CaInIrO6 (space group P-31c, trigonal)
functional: r2SCAN meta-GGA
enthalpy of formation: -1.5 eV atom⁻¹

Co2WSi6 (space group C222, orthorhombic)
functional: r2SCAN meta-GGA
volume per atom: 12 A^3/atom

Rb3SrHg2F9 (space group P-3m1, trigonal)
functional: r2SCAN + SOC
magnitude of the valence-band spin splitting: 0.00 meV
α (VB spin splitting): 0.00 eV Å
conduction-band spin splitting Δc: 0.00 meV
spin-splitting parameter α of the conduction band: 0.00 eV Å

In2Se3-oct/ZrNI heterobilayer
functional: r2SCAN+rVV10
remark: unreliable, as it has next to no gap
binding energy per unit area: 14.2 meV/Å^2
d_interlayer: 3.65 angstrom

ScRuB4 (space group Cmmm, orthorhombic)
functional: r2SCAN meta-GGA
Ru quadrupolar coupling magnitude: 29.1 MHz
highest Ru NQR frequency: 8.62 MHz

La6RhIr2N (space group R3, rhombohedral)
functional: r2SCAN meta-GGA
density of states at the Fermi level with spin-orbit coupling: 0.39 per eV per atom
cohesion energy calculated with SO coupling: 5.36 eV atom⁻¹

Sr3CaCu4O8 (space group Pmmm), (001) surface, ending in SrO over CuO, SrO, CuO and CaO, from the bulk band edges
functional: r2SCAN meta-GGA
surface ionization potential: 2.6 eV

ordered CuGaTe0.5S1.5 (space group C2, monoclinic), at T = 600 K
functional: r2SCAN meta-GGA
frequency at 50% cumulative lattice thermal conductivity: 36 cm-1
frequency at 90% cumulative lattice thermal conductivity: 61 cm-1

PtSnS (space group Pca2_1, orthorhombic), at T = 600 K
functional: r2SCAN meta-GGA
median mean free path of heat carriers: 53 nm
median group speed of heat-conducting phonon modes: 2.3 km s⁻¹
median phonon scattering time for heat-carrying modes: 19 ps

BaInTaO5 (space group C2/c, monoclinic), electron transport
functional: HSE06 + SOC
maximum PF/τ at 300 K: 2.9 ×10¹⁰ W/(m K² s)
maximum PF/τ at 600 K: 7.7 ×10¹⁰ W/(m K² s)
maximum PF/τ at 900 K: 13 ×10¹⁰ W/(m K² s)

NiAu2Sn4 (space group R-3m)
functional: r2SCAN meta-GGA
R(450 nm): 69 %
R(550 nm): 68 %
R(633 nm): 66 %
R(650 nm): 66 %

P-31m BaSb2O6(10-12) on P63mc ZnO(11-20)
functional: r2SCAN+rVV10 with HSE06 band edges
band offset VBM(BaSb2O6) − VBM(ZnO): -1.66 eV
band offset CBM(BaSb2O6) − CBM(ZnO): 0.682 eV

CaMgLaAg (space group F-43m)
functional: WC
density of electronic states g(E) within roughly 0.2 eV on either side of the Fermi level: 0.836 states/eV per atom
average electron speed at the Fermi level: 3.418 10⁵ m/s

BaSi6N8 (space group Imm2, orthorhombic), at T = 600 K
functional: r2SCAN meta-GGA
third-order force as a percentage of the second-order force for classical thermal displacements: 16
4ph percentage of the scattering rate of heat-carrying modes: 11
percentage of κ_lat carried by phonon coherences: 5

AgPS (space group Pnma, orthorhombic), valence-band holes
functional: r2SCAN + SOC
remark: The undoped crystal's own electrons and holes change the coefficient by 10 μV/K or more up to 10¹⁹ per cm³ at 600 K and up to 10²⁰ at 900 K, and the second set's often at heavier doping and lower temperature too. Those values, of which some even have their sign reversed, hang on the gap, and on giving electrons and holes the same relaxation time. r2SCAN usually makes a gap too narrow. HSE06 gives these bands a gap of 0.89 eV
maximum PF/τ at 300 K: 4.3 ×10¹⁰ W/(m K² s)
maximum PF/τ at 600 K: 12 ×10¹⁰ W/(m K² s)
maximum PF/τ at 900 K: 21 ×10¹⁰ W/(m K² s)

ordered BeTe0.5Se0.5 (space group I-42d, tetragonal), As at the Se position
functional: HSE06 hybrid DFT
(-1/0) level relative to the valence band maximum: 0.62 eV
(-1/0) level's depth below the conduction band minimum: 2.34 eV